DFT results

LDA (VWN) predicts that cubic F6K2NaRh (Fm-3m) has a calculated band gap of 1.8 eV.

HSE gives rhombohedral BiCl6CuLi2 (R3) a calculated band gap of 3.6 eV.

GGA-PBE predicts that tetragonal TaW3 (P4/mmm) has a calculated band gap of 0.0 eV.

r2SCAN+rVV10 gives tetragonal PtTe2Zn (P42/mmc) a calculated band gap of 0.3 eV.

HSE gives monoclinic ClCuP4Se3 (P21/c) a calculated band gap of 2.5 eV.

GW (G0W0@PBE) predicts that trigonal AlN3ScY (P3m1) (-1% biaxial strain in the (0001) plane) has a calculated band gap of 1.0 eV.

HSE gives the (001) surface of CsI (Fm-3m) (15.3 Å film) a calculated band gap of 4.9 eV. Experiment gives bulk CsI (phase not stated) a band gap of 6.2 eV (Tl-activated, approximate).

HSE predicts that CsSnI3 (Pnma) has a calculated band gap of 1.1 eV.